Computed values

compound	space group	functional	ε$_{s}$
ordered Na$_{0.25}$Li$_{0.75}$I	Pca2$_{1}$	r2SCAN+rVV10	4.6